Within r2SCAN meta-GGA, Pd2CuAl (Fm-3m) is found to have a distance between the nearest palladium and aluminum atoms of 2.60 Å and a distance between the nearest palladium and copper atoms of 2.60 Å.

Within r2SCAN meta-GGA, monoclinic BaCuSn intermetallic (C2/m, monoclinic) is found to have a distance between the nearest copper and tin atoms of 2.57 Å and a distance between the nearest barium and copper atoms of 3.23 Å.

orthorhombic CaIn₂Se₄ (calcium indium selenide) (Cccm, orthorhombic) was studied in r²SCAN+rVV10, where its distance between the nearest indium and selenium atoms equals 2.56 Å and its distance between the nearest calcium and selenium atoms equals 3.12 Å.

monoclinic K₃PrDy₂S₆ (potassium praseodymium dysprosium sulfide) (C2/m, monoclinic) was studied in r²SCAN+rVV10, where its distance between the nearest dysprosium and sulfur atoms equals 2.76 Å, its distance between the nearest praseodymium and sulfur atoms equals 2.86 Å and its distance between the nearest potassium and sulfur atoms equals 3.12 Å.

cubic Ca₄Sb₃ (calcium antimonide) (I-43d, cubic) was studied in r²SCAN+rVV10, where its distance between the nearest calcium and antimony atoms equals 3.17 Å.

Ba3SiO (Pm-3m) was studied in r²SCAN+rVV10, where its distance between the nearest barium and oxygen atoms equals 2.67 Å and its distance between the nearest barium and silicon atoms equals 3.77 Å.

YPd15Sn4 (P4/mmm) was studied in r2SCAN meta-GGA, where its distance between the nearest palladium and tin atoms equals 2.81 Å and its distance between the nearest yttrium and palladium atoms equals 2.85 Å.

Within r²SCAN+rVV10, trigonal Ba₂SrSb₂ (barium strontium antimonide) (P-3m1, trigonal) is found to have a distance between the nearest barium and antimony atoms of 3.41 Å and a distance between the nearest strontium and antimony atoms of 3.65 Å.

Within r²SCAN+rVV10, monoclinic CuMgCl₃ (copper magnesium chloride) (P2₁/m, monoclinic) is found to have a distance between the nearest copper and chlorine atoms of 2.21 Å and a distance between the nearest magnesium and chlorine atoms of 2.49 Å.

Within r2SCAN meta-GGA, monoclinic Fe₂TeSe₃ (Pm, monoclinic) is found to have a distance between the nearest iron and selenium atoms of 2.50 Å, a shortest Se–Se bond length of 2.53 Å and a distance between the nearest tellurium and selenium atoms of 2.60 Å.

Within r2SCAN meta-GGA, URuAsO (P4/nmm) is found to have a distance between the nearest uranium and oxygen atoms of 2.37 Å and a distance between the nearest ruthenium and arsenic atoms of 2.42 Å.

Within r²SCAN+rVV10, tetragonal CsKTl₂Cl₈ (cesium potassium thallium chloride) (I-4, tetragonal) is found to have a distance between the nearest thallium and chlorine atoms of 2.46 Å, a distance between the nearest potassium and chlorine atoms of 3.23 Å and a distance between the nearest cesium and chlorine atoms of 3.39 Å.

Within r²SCAN+rVV10, monoclinic K₂AcPuS₄ (potassium actinium plutonium sulfide) (P2/m, monoclinic) is found to have a distance between the nearest plutonium and sulfur atoms of 2.84 Å, a distance between the nearest actinium and sulfur atoms of 2.97 Å and a distance between the nearest potassium and sulfur atoms of 3.18 Å.

Within r²SCAN+rVV10, monoclinic Tl₃Pb₂PaS₆ (thallium lead protactinium sulfide) (C2/m, monoclinic) is found to have a distance between the nearest protactinium and sulfur atoms of 2.65 Å, a distance between the nearest lead and sulfur atoms of 2.94 Å and a distance between the nearest thallium and sulfur atoms of 3.13 Å.

Within r2SCAN meta-GGA, K2PaU3O12 (R-3m) is found to have a distance between the nearest uranium and oxygen atoms of 2.08 Å, a distance between the nearest protactinium and oxygen atoms of 2.18 Å and a distance between the nearest potassium and oxygen atoms of 2.96 Å.

Within r2SCAN meta-GGA, monoclinic Sc₂NiPtAs₂ (scandium nickel platinum arsenide) (Pm, monoclinic) is found to have a distance between the nearest nickel and arsenic atoms of 2.47 Å, a distance between the nearest scandium and nickel atoms of 2.52 Å and a distance between the nearest platinum and arsenic atoms of 2.60 Å.